Simulation summary

Within r2SCAN+rVV10 and r2SCAN, CdZnSe2 (P3m1) (remark: signs depend on the cell's orientation) is found to have a piezoelectric constant d15 of -7.6 pC/N, a piezoelectric constant d22 of 5.0 pC/N, a piezoelectric constant d31 of -1.9 pC/N and a piezoelectric constant d33 of 2.8 pC/N.